Crystal; Symmetry; Case; Theory; Remark; Result
La12Ir6Sn; Im-3; -; DFT-r2SCAN; -; "volume-normalized absorption cross section of a small nanosphere in water (400–700 nm) 17 μm²/μm³; volume-normalized absorption cross section of a small nanosphere in water (700–1350 nm) 4.5 μm²/μm³"
LaBiO3; R-3, No. 148; electrons; HSE06 + spin-orbit coupling; -; "Seebeck coefficient at 600 K and a carrier concentration of 1e+18 cm⁻³ -616 uV/K; Seebeck coefficient at 600 K and a carrier concentration of 1e+19 cm⁻³ -420 uV/K; Seebeck coefficient at 600 K and a carrier concentration of 1e+20 cm⁻³ -238 uV/K; Seebeck coefficient at 600 K and a carrier concentration of 1e+21 cm⁻³ -113 uV/K"
CrNbO3; R-3; -; DFT-PBEsol; -; "reflectivity at 589 nm 45.26 %; real refractive index (589 nm) 2.797; Im(ñ) at 589 nm 2.454; real refractive index (193 nm) 2.059; Im(ñ) at 193 nm 1.238"
Zn0.743Sn0.257Se; F-43m, No. 216; random alloy; DFT-HSE06; The cell didn't keep the structure that is given, since its atoms moved up to 1.4 Å from their sites and it was strained by 7%, so its values are those of a distorted form; computed energy gap 1.77 eV